Calculated properties

Calculations on AlGeO3 in P-31m (at 10 GPa) with GGA-PBEsol yield a min. optical phonon freq. at Γ (imag. as negative) of 187.7 cm^-1, a lattice thermal conductivity (κxx + κyy + κzz)/3 at 300 K of 51.13 W m⁻¹ K⁻¹, a lattice thermal conductivity perpendicular to the c axis at 300 K of 60.14 W m⁻¹ K⁻¹, a κL,c(300 K) of 33.11 W m⁻¹ K⁻¹ and an isotopically pure lattice thermal conductivity κ_pure at 300 K, averaged over x, y and z of 53.23 W m⁻¹ K⁻¹.

Calculations on trigonal Li₂Mg₂Hf₃N₆ in P3m1 with r²SCAN yield an enthalpy of formation of -1.5 eV atom⁻¹.

Calculations on monoclinic ordered Sc₀.₂₅In₀.₂₅Ga₀.₅N in Cm with PBE0 yield a calculated band gap of 3.1 eV.

Calculations on C9H12N2O3S in P-1 with r²SCAN+rVV10 shifted to the HSE06 gap yield an optical absorption edge at 1 μm⁻¹ (direct transitions only) of 3.85 eV, a calculated absorption edge offset above Eg of 0.04 eV, an optical absorption edge at 10 μm⁻¹ (direct transitions only) of 4.04 eV, a direct contribution to the absorption coefficient at 589 nm of 0.00 per μm and an ideal solar conversion efficiency of a 0.5 micron thick PV cell without phonon-assisted absorption of 0.2 %.

Calculations on Zr3S2Se4 in P-3m1 (-2% biaxial strain in the (0001) plane) with r²SCAN+D3(BJ) yield a lattice parameter a of 3.674 Å, a lattice parameter c of 18.34 Å, a ρ of 5.063 g cm⁻³, an avg. NN distance rNN of 2.632 Å, a shortest S–X distance (X in the first shell) of 2.563 Å and a longest S bond length in the first coordination shell of 2.563 Å.

Calculations on orthorhombic Al₃Cu₂Ni in Imma with SevenNet-0 (machine-learned potential) yield a frequency of the highest optical mode at Γ in the computed cell of 353.0 cm^-1 and a ΔE_mix vs. P6/mmm AlCu and P6/mmm AlNi of -12.32 meV/atom.

With HSE, we obtain for K2Y2PaSe6 in C2/m a calculated direct band gap of 2.11 eV.

Calculations on ErCoGa in Pnma with r²SCAN yield a principal EFG component Vzz at the Co site of 2.65 ×10²¹ V/m², a cobalt electric field gradient (EFG) asymmetry parameter of 0.41, a magnitude of the Co quadrupole coupling constant of 26.9 MHz, a highest-frequency Co NQR line of 5.67 MHz, a principal EFG component Vzz at the Ga site of 5.00 ×10²¹ V/m² and a gallium electric field gradient (EFG) asymmetry parameter of 0.13.

Calculations on triclinic MgV₅O₁₀ in P1 with HSE yield a highest V on-site moment magnitude within atom-centered spheres of 1.49 μ_B.

With r²SCAN+rVV10, we obtain for rhombohedral RhSb₃S₈ in R3̄m a root-mean-square displacement of Rh along one axis at 298 K of 0.091 Å, a root-mean-square displacement of Sb along one axis at 298 K of 0.105 Å and a root-mean-square displacement of S along one axis at 298 K of 0.114 Å.

With HSE, we obtain for tetragonal NiPdZn₂As₂ in P4̄m2 (uniaxial strain ε = +1.5% along [100]) a volume per atom of 16 Å^3/atom.

With r²SCAN, we obtain for rhombohedral Mn₅CoNi in R3m ((0001) plane strained biaxially by +2%, remaining dimensions unchanged) an avg. NN distance rNN of 2.439 Å, a shortest Co–X distance (X in the first shell) of 2.418 Å and a longest Co bond length in the first coordination shell of 2.505 Å.